monoclinic LaTaN3 [Cm] by DFT (r2SCAN) -> density 8.61 g/cm^3, ΔE vs. competing phases 54 meV/atom, E_coh 6.63 eV atom⁻¹
tetragonal La3Rh7B2 [I4/mmm] by DFT (r2SCAN) -> plasma energy 2.79 eV, rms band velocity at the Fermi level 2.68 ×10⁵ m/s, ρ_0 × λ 19.6 ×10⁻¹⁶ Ω m², minimum plasma frequency 1.21 eV, largest intraband plasma frequency 3.30 eV, resistivity × MFP along the best axis 14.1 ×10⁻¹⁶ Ω m²
Pm-3m CoAl(111) on R-3m Sr3P2O8(0001) by r2SCAN+rVV10 (remark: this method failed a lab check: work of separation) -> work of separation W_sep 0.73 J/m2
Cs2Rb3AgCl6 [C2/m] by r2SCAN+rVV10 -> m_e* (6° from [10−1]) 0.42 m_0, m_e* (4° from [101]) 0.51 m_0, m_e* along b 0.53 m_0
rhombohedral ordered RbI0.5Br0.375Cl0.125 [R-3m] by DFT (r2SCAN) -> r²SCAN energy gap without spin-orbit interaction 4.42 eV
orthorhombic CaRu2Al10 [Cmcm] by DFT (r2SCAN) -> average Ca Bader charge 1.32 e, average Ru Bader charge -5.21 e, average Al Bader charge 0.91 e
CaSc2Pd4Ga [R-3m] by DFT (r2SCAN) -> ρλ along the worst axis 12.9 ×10⁻¹⁶ Ω m²
triclinic C15H10BBrF2N2 [P-1] by r2SCAN+rVV10 -> C 2p orbital occupancy per atom 2.8, centroid of the occupied C 2p PDOS (E_VBM = 0) -4.97 eV, H 1s orbital occupancy per atom 0.7, centroid of the occupied H 1s PDOS (E_VBM = 0) -6.37 eV, B 2p orbital occupancy per atom 1.1, centroid of the occupied B 2p PDOS (E_VBM = 0) -6.91 eV